Computed values

DFT-r2SCAN predicts that B2 Bi1 H1 O5 in P3₁, No. 144 has a single-crystal elastic constant C11 of 194 GPa, a single-crystal elastic constant C12 of 55.5 GPa, a single-crystal elastic constant C13 of 65.5 GPa, a single-crystal elastic constant C33 of 149 GPa, a single-crystal elastic constant C44 of 40.0 GPa and a single-crystal elastic constant C14 of -0.6 GPa.

DFT-r2SCAN predicts that Mg1 Nb3 O8 in Cm, No. 8 has a single-crystal elastic constant C44 of 37.8 GPa, a single-crystal elastic constant C55 of 40.8 GPa, a single-crystal elastic constant C66 of 41.8 GPa, a single-crystal elastic constant C15 of -4.7 GPa, a single-crystal elastic constant C25 of -4.4 GPa and a single-crystal elastic constant C35 of 5.1 GPa.

DFT-r2SCAN predicts that B1 Ni1 Pd2 in Pmma, No. 51 has a single-crystal elastic constant C44 of 77.0 GPa, a single-crystal elastic constant C55 of 25.5 GPa and a single-crystal elastic constant C66 of 89.3 GPa.

DFT-r2SCAN gives Ce1 Co1 In5 in P4/mmm, No. 123 a single-crystal elastic constant C11 of 120 GPa, a single-crystal elastic constant C12 of 27.0 GPa, a single-crystal elastic constant C13 of 42.7 GPa, a single-crystal elastic constant C33 of 127 GPa, a single-crystal elastic constant C44 of 37.9 GPa and a single-crystal elastic constant C66 of 43.6 GPa.

DFT-r2SCAN predicts that SrB2Se4 in Cc has a single-crystal elastic constant C11 of 43.5 GPa, a single-crystal elastic constant C12 of 23.2 GPa, a single-crystal elastic constant C13 of 20.0 GPa, a single-crystal elastic constant C22 of 45.7 GPa, a single-crystal elastic constant C23 of 23.9 GPa and a single-crystal elastic constant C33 of 72.5 GPa.

DFT-r2SCAN gives La8Si5As in I-4 a single-crystal elastic constant C11 of 99.8 GPa, a single-crystal elastic constant C12 of 32.3 GPa, a single-crystal elastic constant C13 of 30.9 GPa, a single-crystal elastic constant C33 of 98.8 GPa, a single-crystal elastic constant C44 of 25.6 GPa and a single-crystal elastic constant C66 of 26.4 GPa.

DFT-r2SCAN predicts that Al9 Ni3 Sc2 in C2/c, No. 15 has a single-crystal elastic constant C46 of 5.3 GPa.

DFT-r2SCAN predicts that Ti3GeO8 in C222 has a single-crystal elastic constant C44 of 56.4 GPa, a single-crystal elastic constant C55 of 112 GPa and a single-crystal elastic constant C66 of 57.4 GPa.

DFT-r2SCAN gives C4 Ca1 Cr4 in I4/m, No. 87 a single-crystal elastic constant C11 of 303 GPa, a single-crystal elastic constant C12 of 103 GPa, a single-crystal elastic constant C13 of 150 GPa, a single-crystal elastic constant C33 of 285 GPa, a single-crystal elastic constant C44 of 126 GPa and a single-crystal elastic constant C66 of 97.9 GPa.

DFT-r2SCAN gives Pt1 Rh2 Zn4 in I4/mmm, No. 139 a single-crystal elastic constant C11 of 238 GPa, a single-crystal elastic constant C12 of 127 GPa, a single-crystal elastic constant C13 of 130 GPa, a single-crystal elastic constant C33 of 225 GPa, a single-crystal elastic constant C44 of 96.0 GPa and a single-crystal elastic constant C66 of 90.0 GPa.

r2SCAN+U predicts that Bi2 Co1 O6 Pd1 in P2₁/c, No. 14 has a single-crystal elastic constant C46 of -0.9 GPa.

DFT-r2SCAN gives Ir3 Rh1 V2 in Cmmm, No. 65 a single-crystal elastic constant C44 of 133 GPa, a single-crystal elastic constant C55 of 213 GPa and a single-crystal elastic constant C66 of 236 GPa.